DFT results

Formula; Method; Surface semi-local DFT electron affinity (EA) [eV]; Surface ionization potential (semilocal DFT) [eV]
beta-sodium gallate (100); r2SCAN+rVV10; 2.94; 6.46